DFT results

Compound & Space group & Case & Functional & Remark & Result \\
\hline
LuCuO$_{2}$ & P6$_{3}$/mmc & - & r²SCAN & - & gap slope with pressure 22.1 meV/GPa; calculated gap slope with log volume -2.91 eV; calculated least direct gap slope with log volume -3.07 eV; hydrostatic bulk modulus 131 GPa \\
alpha-SnO & - & - & r²SCAN+rVV10 & - & rms displacement along one axis at 0 K (Sn) 0.038 Å; rms displacement along one axis at 0 K (O) 0.060 Å \\
Sr2Na4Se3S & Cm & - & PBEsol & - & hole mass (harmonic mean over directions) 0.692 m_e; energy of mixing from SrNa2S2 and SrNa2Se2 in the P-3m1 structure 3.888 meV/atom \\
rhombohedral Bi$_{2}$Te$_{3}$ (0001) on top of trigonal MgAl$_{2}$C$_{2}$ (0001) & - & - & r²SCAN+rVV10 & - & work of separation 0.42 J/m²; shortest distance across 3.00 Å \\
Ti$_{3}$CuN & Cmcm & - & r²SCAN & - & nearest neighbours (Ti–N) 2.06 Å; nearest neighbours (Ti–Cu) 2.58 Å \\
Sc$_{2}$O$_{2}$S & P6$_{3}$/mmc & (0001) slab, O termination above Sc, from the bulk band edges & HSE06 & - & surface electron affinity 2.7 eV \\
Zr$_{2}$I$_{3}$Br$_{3}$ & P$\bar{6}$2m & - & HSE06 & - & calculated band gap 0.8 eV \\
Zr$_{3}$Co$_{2}$NiAl$_{3}$ & P$\bar{6}$2m & - & r²SCAN & - & electrons per atom (filled shells, Zr 4d) 3.1; band centre from the Fermi level (filled shells, Zr 4d) -2.19 eV; electrons per atom (filled shells, Co 3d) 7.8; band centre from the Fermi level (filled shells, Co 3d) -2.00 eV; electrons per atom (filled shells, Ni 3d) 8.9; band centre from the Fermi level (filled shells, Ni 3d) -2.28 eV \\
Cr$_{3}$GaN & P2$_{1}$/m & - & r²SCAN & - & states at the Fermi level 0.21 per eV per atom \\
wurtzite AlN & P63mc & Hf on Al's site next to a vacancy of Al & HSE06 & v_Al can rearrange into a lower defect & binding energy (positive if they attract) (Hf_Al(+1) + v_Al(+1) → Hf_Al–v_Al(+2)) -0.55 eV; binding energy (positive if they attract) (Hf_Al(+1) + v_Al(0) → Hf_Al–v_Al(+1)) 0.37 eV; binding energy (positive if they attract) (Hf_Al(+1) + v_Al(-1) → Hf_Al–v_Al(0)) 1.33 eV; binding energy (positive if they attract) (Hf_Al(+1) + v_Al(-2) → Hf_Al–v_Al(-1)) 1.71 eV; binding energy (positive if they attract) (Hf_Al(+1) + v_Al(-3) → Hf_Al–v_Al(-2)) 2.13 eV \\
Ba$_{5}$Re$_{3}$O$_{15}$Br & P6$_{3}$cm & - & r²SCAN with spin–orbit coupling & - & valence spin splitting 0.00 meV; conduction spin splitting 0.00 meV \\
K$_{3}$PbMn$_{2}$F$_{9}$ & P$\bar{3}$m1 & - & r²SCAN+U & - & electron density of states mass 4.1 m_e; effective density of conduction states at 300 K 2.1e+20 per cm³; distance to the next conduction band of its spin 0.58 eV; hole mass 6.8 m_e; hole density of states mass 8.6 m_e; effective density of valence states at 300 K 6.3e+20 per cm³ \\
Mg30ZnMnO32 & P4/mmm & - & r²SCAN+U & - & electron density of states mass 0.24 m_e; effective density of conduction states at 300 K 3e+18 per cm³; distance to the next conduction band of its spin 1.07 eV; distance to the conduction bottom of the other spin 0.07 eV; hole mass 33 m_e; hole density of states mass 12 m_e \\
Ba$_{11}$Cd$_{8}$Bi$_{14}$ & C2/m & - & r²SCAN+rVV10 & - & electrons per atom (filled shells, Ba 5p) 6.0; band centre from the Fermi level (filled shells, Ba 5p) -14.09 eV; electrons per atom (filled shells, Cd 4d) 10; band centre from the Fermi level (filled shells, Cd 4d) -9.12 eV; electrons per atom (filled shells, Bi 6s) 1.9; band centre from the Fermi level (filled shells, Bi 6s) -10.62 eV \\
GdAu2Si2 & I4/mmm & - & r²SCAN & - & reflectance (450 nm) 49 %; reflectance (550 nm) 52 %; reflectance (633 nm) 50 %; reflectance (650 nm) 50 % \\
PaCl$_{4}$ & I4$_{1}$/amd & (1 0 0) slab, Cl termination above PaCl$_{2}$, from the bulk band edges & r²SCAN+rVV10 & - & surface electron affinity 5.5 eV \\
SnSe$_{2}$ & R$\bar{3}$m & - & rev-vdW-DF2 & - & bulk modulus 28 GPa \\
TlSbO3 & R-3 & - & r²SCAN+rVV10 & - & exfoliation energy 17.1 meV/Å²; exfoliation energy 42 meV/atom; layer ionisation energy 5.97 eV \\
Sc$_{3}$Re$_{2}$GeB$_{2}$ & I4cm & - & r²SCAN & - & bulk modulus 162 GPa \\
Eu$_{3}$SnI$_{8}$ & R$\bar{3}$m & - & r²SCAN+rVV10 & - & mean Bader basin volume (Eu) 22.0 Å³; mean Bader basin volume (Sn) 25.8 Å³; mean Bader basin volume (I) 52.1 Å³ \\
Mg$_{3}$Ag$_{4}$Zn$_{2}$ & C2/m & - & r²SCAN & - & states at the Fermi level 0.24 per eV per atom \\
Sr$_{5}$MgIn$_{4}$ & P4/mmm & - & r²SCAN & - & formation energy -0.4 eV per atom \\
V$_{4}$RuIr$_{5}$ & P4/mmm & - & r²SCAN & - & colour CIELAB (L*) 83; colour CIELAB (a*) 1; colour CIELAB (b*) -3; colour CIELAB (C*) 3 \\
Rb2Mg2S3 & C2/m & - & r²SCAN+rVV10 & - & electron density of states mass 0.33 m_e; effective density of conduction states at 300 K 4.8e+18 per cm³; distance to the next conduction band 1.44 eV; hole mass 2.1 m_e; hole density of states mass 4.1 m_e; effective density of valence states at 300 K 2.1e+20 per cm³ \\